Calculated properties

BaSr2MgSi2O8 (space group P-3m1) by G₀W₀@r2SCAN => quasi-particle gap from single-shot GW 7.85 eV